Simulation summary

stannite-type copper magnesium tin selenide by DFT (r2SCAN) → unit-cell volume 383.5 Å³, number of atoms in the cell 16
In4Sb3P (P-43m) by PET-OMAD-S (machine-learned potential) → unit-cell volume 256.5 Å³, number of formula units Z 1
K2AlHF4 (P4/mmm) by DFT (r2SCAN) → unit-cell volume (Z = 1) 125.1 Å³
Tl2S5 (P212121) by r²SCAN+rVV10 → unit-cell volume (28 atoms) 719.3 Å³
CuIr (P4/mmm) by DFT-PBE → unit-cell volume 26.90 Å³, number of formula units Z 1
CeEu2TaO6 (P2_1/c) by r²SCAN+U → unit-cell volume 293.0 Å³, number of formula units Z 2
Ag2In4Ni2BiSb3 (C2) by DFT (r2SCAN) → unit-cell volume (24 atoms) 529.5 Å³
LaB2C2 (P4/mbm) by DFT (r2SCAN) → unit-cell volume (Z = 2) 116.3 Å³